Computed values

## Mg2Cr3TiS8 (R-3m)
r²SCAN results
cell volume V (hexagonal axes, 42 atoms): 804.7 Å³

## half-Heusler ZrCoBi
r²SCAN results
cell volume V: 236.4 Å³
number of formula units Z: 4